First-principles data

formula	method	lattice contribution to the thermal conductivity along a at room temperature (Boltzmann transport, r2SCAN functional) [W/(m·K)]	lattice contribution to the thermal conductivity along b at room temperature (Boltzmann transport, r2SCAN meta-GGA) [W/(m·K)]	c-axis lattice thermal conductivity at room temperature from the Boltzmann transport equation with r2SCAN [W/(m·K)]	MFP below which phonons contribute 50% of κ_lat at room temperature (r²SCAN, BTE) [nm]	κ_L (avg., isotopically pure, 300 K, r2SCAN-BTE) [W/(m·K)]	Γ_4ph/Γ_total of heat-carrying phonons at room temperature (r2SCAN, BTE) [%]	measured
zinc-blende SZn	r²SCAN	35.96	35.96	35.96	291.7	40.47	18.5	thermal conductivity 27 W/(m K) (m-SZn grade), thermal conductivity 26.4 W/(m K) (zincblende, 273 K, natural mineral)